First-principles data

Q: What does r2SCAN+rVV10 give for Rb4OsN3 in P-1?
A: The cohesive energy with SOC is 3.42 eV/atom.

Q: What does r2SCAN meta-GGA give for B1 Ni2 Pt6 in Fm-3m?
A: The cohesive energy with SOC is 5.20 eV/atom.

Task: estimate the r2SCAN meta-GGA result for K2 Na3 O6 Os1 in C2/m.
Answer: cohesive energy with SOC 4.03 eV/atom